Computed values

ZnRhF$_{6}$ in R-3, No. 148 / r²SCAN / B/G: 1.49 / compressional wave velocity: 3.91 km/s / v$_{t}$: 2.32 km/s / mean sound velocity v$_{m}$: 2.57 km/s / Debye temperature: 333 K / minimum lattice thermal conductivity: 0.90 W/(m K)
CaC2O4N4H6 in P21/c / r2SCAN+rVV10 / electron effective mass m*: 1.20 m0
MgMnO3 in R-3, (10-17) surface / r²SCAN / specific surface energy: 1.37 J/m2
petedunnite (CaZnSi$_{2}$O$_{6}$) in C2/c, No. 15, vacancy on the O sublattice, site 8f at 0.14 0.25 0.68, in the growth that favours it most / r2SCAN with HSE06 band edges (remark: further charges may be stable) / formation energy with the Fermi level at midgap: 1.53 eV
Ba6Ag2AuO in P21/c / r²SCAN / 5p orbital population per Ba atom (occupied states): 6.0 / occupied Ba 5p band centre relative to E$_{F}$: -14.43 eV / 4d orbital population per Ag atom (occupied states): 9.9 / occupied Ag 4d band centre relative to E$_{F}$: -4.81 eV / 5d orbital population per Au atom (occupied states): 9.8 / occupied Au 5d band centre relative to E$_{F}$: -4.93 eV
Sc$_{2}$ZnGeO$_{6}$ in R3, No. 146 / HSE06+BSE / refractive index at 589 nm including excitonic effects: 2.128
La2Al3Ge in R-3m / r²SCAN / formation enthalpy: -0.56 eV atom⁻¹
NiRhTeO$_{6}$ in P4$_{2}$nm, No. 102 / r2SCAN+U / Curie temp.: 39 K / mean-field ordering temperature: 83 K / Curie–Weiss θ: 35 K
Mg$_{7}$Ni$_{4}$V$_{4}$O$_{17}$ in P1, No. 1 / HSE / mean atomic volume: 9.8 A^3/atom
Ca6Pd2Sn in Immm, 119Sn Mössbauer spectrum / r²SCAN / ⟨δ⟩ relative to CaSnO$_{3}$ or SnO$_{2}$: 1.92 mm/s
Y2ZnMnO6 in C2/m, spins alternating (010) planes / GGA-PBEsol / net spin moment: 0.00 μB/atom
Y$_{2}$TeS$_{2}$ in P-3m1, No. 164 / r2SCAN+rVV10 / ΔE$_{hull}$: 17 meV atom⁻¹ / crystal binding energy relative to isolated atoms: 5.63 eV atom⁻¹ / crystal density: 4.66 g/cm3 / formation energy E$_{f}$ calculated with spin–orbit coupling (SOC): -2.160 eV atom⁻¹
Rh2FeAl in Fm-3m, (111) surface / r²SCAN / work function φ: 4.08 eV
Zr$_{2}$NiPtCu$_{2}$In$_{2}$ in P-4m2, No. 115 / r²SCAN / DOS(E$_{F}$): 0.35 per eV per atom
C$_{22}$H$_{15}$NOS in P-1, No. 2 / r2SCAN+rVV10 / 2p orbital population per C atom (occupied states): 2.8 / mean energy of the filled carbon 2p states measured from the valence band edge: -5.16 eV / 1s orbital population per H atom (occupied states): 0.7 / mean energy of the filled hydrogen 1s states measured from the valence band edge: -6.05 eV / 2p orbital population per O atom (occupied states): 4.1 / mean energy of the filled oxygen 2p states measured from the valence band edge: -5.12 eV
NaScSi$_{2}$O$_{6}$ in C2/c, No. 15 / r²SCAN / rms displacement of Si along the a axis at 298 K: 0.062 Å / root mean square displacement (RMSD) of Si along the crystallographic b axis at 298 K: 0.069 Å / root mean square atomic displacement (Si, ∥ c, 298 K): 0.062 Å / rms displacement of O along the a axis at 298 K: 0.080 Å / root mean square displacement (RMSD) of O along the crystallographic b axis at 298 K: 0.088 Å / root mean square atomic displacement (O, ∥ c, 298 K): 0.082 Å
Co2AuSn4 in R-3m, 119Sn Mössbauer spectrum / r²SCAN / ⟨δ⟩ relative to CaSnO$_{3}$ or SnO$_{2}$: 1.82 mm/s
ScAl$_{2}$N$_{3}$ in Immm, No. 71 / r2SCANh / calculated band gap E$_{g}$: 2.51 eV
titanium disulfide (TiS$_{2}$) in P6$_{3}$mc, No. 186, +0.8% biaxial strain in the (0001) plane / r2SCAN+rVV10 / calculated E$_{g}$^dir: 0.643 eV
Sc2Pd7Au3 in Fmmm / r²SCAN / unscreened Drude plasma frequency ħω_p: 3.80 eV / lowest of the three principal unscreened plasma energies: 2.73 eV / lowest volume plasmon energy E$_{p}$: 8.96 eV / −Re(ε)/Im(ε) at a wavelength of 633 nm: 0.00 / opaque-surface solar absorptance α$_{sol}$: 41 % / visible transmittance T$_{vis}$ at a film thickness of 10 nm: 21 %
C$_{5}$H$_{6}$S$_{4}$ in C2/c, No. 15 / HSE / calculated minimum direct band gap: 3.01 eV / calculated band gap with SOC: 2.97 eV
Y$_{6}$CN$_{2}$ in C2/m, No. 12 / r²SCAN / bulk modulus B: 76 GPa
Tl$_{2}$HgPaI$_{6}$ in R3, No. 146 / r2SCAN+rVV10 / J$_{s}$: 0.025 T
Ba5Au2Sn in I4/mcm, 119Sn Mössbauer spectrum / r²SCAN / chemical isomer shift of tin relative to SnO$_{2}$ or CaSnO$_{3}$: 1.91 mm/s / tin quadrupole splitting Δ: 0.10 mm/s / principal EFG component V$_{zz}$ at the Sn site: -1.19 ×10²¹ V/m² / Sn quadrupolar asymmetry parameter η$_{Q}$: 0.00